Calculations on Fe$_{2}$W$_{2}$Ni (No. 65) with PET-OMat-S (machine-learned potential) yield a unit cell volume of 255.1 Å³, a number of atoms in the cell of 20 and a volume per atom of 12.75 Å³.
With PET-OMAD-S (machine-learned potential), we obtain for Hf$_{3}$TaBi$_{2}$As$_{2}$ (No. 156) a unit cell volume (8 atoms) of 171.8 Å³ and a volume per atom of 21.48 Å³.